Q: What does r²SCAN give for AcNaPb2S4 (I4/mmm)?
A: The electron effective mass is 0.19 m_e.

Q: What does r²SCAN give for O7SrTi2Zn2 (Imm2)?
A: The electron effective mass is 3.70 m_e.

Task: estimate the MN15-L result for B2CaS4 (I4/m).
Answer: electron effective mass 0.56 m_e

Task: estimate the r²SCAN result for Cs2CuPdO4 (Amm2).
Answer: electron effective mass 24.00 m_e

Task: estimate the r²SCAN+rVV10 result for BaS4Y2 (Pnma).
Answer: electron effective mass 0.54 m_e

Q: What does r²SCAN give for N2OSr3Zn (P4/mmm) (remark: doubtful)?
A: The electron effective mass is 0.56 m_e.

Task: estimate the r²SCAN+U result for CrNbO4 (Pbcn).
Answer: electron effective mass 1.30 m_e

Task: estimate the r²SCAN+D3(BJ) result for MgCdSn4O6 (Pm) (remark: doubtful: the gap is so narrow that the bands may be inverted).
Answer: electron effective mass 0.72 m_e

Q: What does r²SCAN+rVV10 give for AgAlTe2 (Pmn21)?
A: The electron effective mass is 0.17 m_e.

Q: What does r²SCAN give for GaNaO6Pb2 (R3)?
A: The electron effective mass is 0.26 m_e.

Q: What does r²SCAN give for O12ReSc6 (R-3)?
A: The electron effective mass is 6.90 m_e.

Q: What does r²SCAN+rVV10 give for C5H4AgN2O6Re (P21/c)?
A: The electron effective mass is 6.70 m_e.

Q: What does PBEsol give for O6SnSrZr2 (R3) (at 8 gigapascals)?
A: The electron effective mass is 0.70 m_e.

Task: estimate the LDA result for Hf3SSe5 (P31m).
Answer: electron effective mass 0.46 m_e

Task: estimate the r²SCAN+rVV10 result for GePd2Se6Si (Cm).
Answer: electron effective mass 0.36 m_e

Q: What does r²SCAN give for CaF8K2Th (I-4m2)?
A: The electron effective mass is 9.40 m_e.